{"compound": "CoMoSeO6", "space_group": "P21", "method": "r²SCAN+U+rVV10", "net magnetic moment per f.u. [Bohr magnetons]": 0.00}
{"compound": "PbZrBr2", "space_group": "P-3m1", "method": "r²SCAN+rVV10", "net magnetic moment per f.u. [Bohr magnetons]": 0.00}
{"compound": "tetragonal FeNiP", "space_group": "P4/nmm, No. 129", "method": "r²SCAN+rVV10", "net magnetic moment per f.u. [Bohr magnetons]": 0.00}
{"compound": "triclinic Al6N30O2Si18Y", "space_group": "P1, No. 1", "method": "DFT-r2SCAN", "net magnetic moment per f.u. [Bohr magnetons]": 0.00}
{"compound": "rhombohedral Be6Cr2FeNb4", "space_group": "R-3m, No. 166", "method": "DFT-r2SCAN", "net magnetic moment per f.u. [Bohr magnetons]": 0.00}
{"compound": "orthorhombic yttrium sesquisulfide", "space_group": "Pbcn, No. 60", "method": "r²SCAN+rVV10", "net magnetic moment per f.u. [Bohr magnetons]": 0.00}
{"compound": "Heusler FeNi2Sn", "method": "DFT-r2SCAN", "net magnetic moment per f.u. [Bohr magnetons]": 0.00}
{"compound": "hexagonal OsRe3Zr2", "space_group": "P63/mmc, No. 194", "method": "DFT-PBE", "net magnetic moment per f.u. [Bohr magnetons]": 0.00}